Within DFT-r2SCAN, In1 Pd3 Tm2 (P-3m1) is found to have a unit cell volume of 230.3 Å³ and a number of formula units Z of 2.